Simulation summary

FeHfBC (space group P4/nmm); PET-OMat-S (machine-learned potential) (remark: not the ground state); cell volume V (8 atoms) 84.77 Å³; volume per atom 10.60 Å³
Al4Ce (space group I4/mmm); PBEsol; unit cell volume (10 atoms) 198.3 Å³